With PET-MAD-S 1.6 (machine-learned potential), we obtain for HgAl2Te4 (I-4) a unit-cell volume of 460.7 Å³ and a number of atoms in the cell of 14.
Calculations on rhombohedral aluminum carbide (R-3m, no. 166) with PET-OMAD-S (machine-learned potential) yield a volume of the unit cell (hexagonal axes, Z = 3) of 241.2 Å³.
Calculations on orthorhombic Ga2Pt3ZnZr3 (Amm2, no. 38) with r²SCAN yield a unit cell volume (18 atoms) of 315.6 Å³ and a volume per atom of 17.53 Å³.
With GGA-PBEsol, we obtain for cubic In2Sn (Fm-3m, no. 225) a volume of the unit cell of 359.2 Å³, a number of formula units Z of 4 and a volume per atom of 29.93 Å³.
Calculations on tetragonal Fe4GaGeIr2 (P-4m2, no. 115) with PET-OMat-S (machine-learned potential) yield a unit cell volume of 104.7 Å³, a number of formula units Z of 1 and a volume per atom of 13.09 Å³.
Calculations on Cd2Zn2SSe3 (Amm2) with HSE yield a volume of the unit cell of 401.2 Å³ and a number of formula units Z of 2.
With GGA-PBEsol, we obtain for trigonal Hg3Pb3S4Se2 (P3m1, no. 156) a unit-cell volume of 369.6 Å³ and a number of formula units Z of 1.
With r2SCAN+rVV10, we obtain for monoclinic C4H12AgNSe5 (Cc, no. 9) a unit cell volume of 1243 Å³, a number of formula units Z of 4 and a volume per atom of 13.51 Å³.
Calculations on orthorhombic Br5Cs3Hg (Pnma, no. 62) with r2SCAN+rVV10 yield a unit cell volume (Z = 4) of 1426 Å³.
Calculations on orthorhombic I4Li2Mg (Cmmm, no. 65) with GGA-PBEsol yield a cell volume of 413.4 Å³ and a number of formula units Z of 2.
With r²SCAN, we obtain for tetragonal Ga2IrRuSr (I-4m2, no. 119) a unit cell volume (10 atoms) of 192.0 Å³.
With rVV10, we obtain for 6R-tantalum diselenide a cell volume V (hexagonal axes) of 408.4 Å³, a number of atoms in the cell of 18 and a volume per atom of 22.69 Å³.
With MACE-MPA-0 (machine-learned potential), we obtain for monoclinic Cd2Pd6Pt3Tl (C2/m, no. 12) a conventional cell volume (Z = 2) of 403.6 Å³.
Calculations on Nb2Ru3Sn2 (R3m) with r²SCAN yield a volume of the unit cell (hexagonal axes) of 367.7 Å³ and a number of atoms in the cell of 21.
Calculations on rhombohedral yttrium indium oxide (YInO3) (R-3, no. 148) with r²SCAN yield a unit cell volume (hexagonal axes) of 409.5 Å³ and a number of formula units Z of 6.
With r2SCAN+rVV10, we obtain for orthorhombic AuKPuSe3 (Cmcm, no. 63) a cell volume (24 atoms) of 640.6 Å³ and a volume per atom of 26.69 Å³.
Calculations on orthorhombic AsIn2P (Pmn21, no. 31) with GGA-PBEsol yield a unit cell volume of 214.0 Å³, a number of formula units Z of 2 and a volume per atom of 26.75 Å³.
Calculations on trigonal Ga2N2TaTi3 (P3m1, no. 156) with SG4 yield a volume of the conventional unit cell of 103.3 Å³ and a number of formula units Z of 1.
With GGA-PBEsol, we obtain for monoclinic AgAlO8W2 (C2/c, no. 15) a cell volume of 534.8 Å³ and a number of formula units Z of 4.
Calculations on tetragonal BiBrCa4Te2 (I4/mmm, no. 139) with r2SCAN+D3(BJ)-ATM+SOC yield a unit cell volume of 506.2 Å³, a number of formula units Z of 2 and a volume per atom of 31.64 Å³.
With GGA-PBEsol, we obtain for trigonal CdHgS2 (P3m1, no. 156) a unit-cell volume of 100.8 Å³, a number of formula units Z of 1 and a volume per atom of 25.19 Å³.
Calculations on tetragonal ordered InTe0.6S0.4 (I4/mmm, no. 139) with GGA-PBEsol yield a volume of the unit cell (20 atoms) of 531.2 Å³ and a volume per atom of 26.56 Å³.
With GGA-PBEsol, we obtain for Pd5Hg2Sn (P4/mmm) a unit cell volume of 130.5 Å³ and a number of formula units Z of 1.
Calculations on monoclinic CuK2O12P4 (Cc, no. 9) with r²SCAN yield a unit cell volume (Z = 4) of 1040 Å³.
With GGA-PBEsol, we obtain for hexagonal CdGeSr (P-6m2, no. 187) a cell volume of 80.87 Å³ and a number of formula units Z of 1.
Calculations on monoclinic Mg5O6Zn (C2/m, no. 12) with PET-OMAD-S (machine-learned potential) yield a unit cell volume (Z = 2) of 226.6 Å³.
Calculations on Ti2Fe2Rh2SiAl (P-4m2) with PET-OMat-S (machine-learned potential) yield a unit-cell volume of 104.3 Å³ and a number of atoms in the cell of 8.
With r2SCAN+rVV10, we obtain for ZnSb (Imm2) a volume of the unit cell (Z = 2) of 101.4 Å³.
Calculations on orthorhombic Al2InN4Sc (Cmmm, no. 65) with GGA-PBE yield a unit cell volume of 169.6 Å³ and a number of formula units Z of 2.
Calculations on LaY2LuO6 (P3m1) with r2SCAN+D3(BJ) yield a cell volume V (Z = 1) of 139.0 Å³.
Calculations on orthorhombic AsFeZr (Pnma, no. 62) with r²SCAN yield a volume of the conventional unit cell (Z = 4) of 192.1 Å³.
With PET-OMat-S (machine-learned potential), we obtain for monoclinic Fe7Hf2 (C2/m, no. 12) a volume of the conventional unit cell of 238.6 Å³ and a number of formula units Z of 2.